Simulation summary

compound; space group; case; method; remark; result
CuMnAs; P4/nmm; -; CHGNet 0.3.0 (machine-learned potential); not the ground state; min. optical phonon freq. at Γ (imag. as negative) 51.57 1/cm
SmRhSn; P6̄2m; -; r2SCAN; -; "a-axis CTE at 300 K 23.0 ×10⁻⁶ K⁻¹; αb (300 K) 23.0 ×10⁻⁶ K⁻¹; linear thermal expansion coefficient along the c axis at 300 K -11.9 ×10⁻⁶ K⁻¹"
BeGaAlSe₄; I4̄; at 300 K; r2SCAN; -; "intragranular κ_lat along the a axis (grain size 100 nm) 6.0 W/(m·K); lattice thermal conductivity along the b axis within a single 100 nm grain 6.0 W/(m·K); grain-interior phonon thermal conductivity parallel to c at 100 nm grain size 5.9 W/(m·K)"
kesterite Ag₂ZnSnTe₄; -; +1.5% biaxial strain in the (001) plane; SOGGA; -; cell volume per atom 31.0 Å³ per atom
K₂CrF₅; C2/c; -; r2SCAN+U; -; calculated band gap 3.50 eV
FeGaRuO6; P-31c; -; r2SCAN+U; -; "one-dimensional rms displacement of Fe atoms at 0 K 0.042 Å; one-dimensional rms displacement of Ga atoms at 0 K 0.038 Å; one-dimensional rms displacement of Ru atoms at 0 K 0.030 Å; one-dimensional rms displacement of O atoms at 0 K 0.053 Å"
NbAg₅; P4/mmm; -; MACE-MPA-0 (machine-learned potential); without LO-TO splitting; maximum zone-center phonon frequency (no LO-TO splitting) 157 1/cm
NaRhO(AsO₄); C2/c; -; r2SCAN; -; cell volume per atom 11.7 Å³ per atom
Sc₄SnC₂Te; P6̄m2; -; r2SCAN; -; "principal EFG component Vzz at the Sn site -37.0 ×10²¹ V/m²; (Vxx − Vyy)/Vzz at the Sn site 0.00; principal EFG component Vzz at the C site 0.39 ×10²¹ V/m²; (Vxx − Vyy)/Vzz at the C site 0.00; principal EFG component Vzz at the Te site 1.23 ×10²¹ V/m²; (Vxx − Vyy)/Vzz at the Te site 0.00"
Sc₆WO₁₂; R3̄; small electron polaron; r2SCAN; -; "self-trapping energy 0.81 eV; level depth from the CBM (E_CBM − E) 1.72 eV; lattice distortion energy 0.91 eV"
Ba₃SrZn₃Cl₁₄; P31m; -; PBEsol; doubtful; hole effective mass mh* harmonically averaged over directions 2.094 m₀
In₂SnSe₄; P4̄2m; -; r2SCAN+rVV10; -; "per-atom electron population of the occupied In(5s) states 1.0; VBM-referenced center of mass of the occupied In 5s partial DOS -6.86 eV; per-atom electron population of the occupied In(5p) states 1.6; per-atom electron population of the occupied Sn(5s) states 1.9; VBM-referenced center of mass of the occupied Sn 5s partial DOS -6.08 eV; per-atom electron population of the occupied Sn(5p) states 1.6"
Sr₆Mn₃FeO₁₄; Amm2; -; r2SCAN+U; -; "elastic constant C11 283 GPa; elastic constant C12 72.0 GPa; elastic constant C13 84.9 GPa; elastic constant C22 283 GPa; elastic constant C23 84.9 GPa; elastic constant C33 259 GPa"
Pd₇B₃ (112̄1); P6₃mc; -; r2SCAN; -; surface energy per unit area 1.63 J m⁻²
La₂HfN₂S₂; I4/mmm; -; HSE06; -; "electronic contribution to the dielectric constant 7.33; optical index n 2.71; double refraction 0.043; R (below Eg) 0.212; optical polarizability 21.5 Å³ per formula unit"
Ba₂BiInSe₅; Cmc2₁; Ba vacancy, site 4a at 0 0.13 0.37; r2SCAN+rVV10 with HSE06 band edges; further charges may be stable; "E(2+/2-) - E_VBM 0.51 eV; E_CBM - E(2+/2-) 1.27 eV"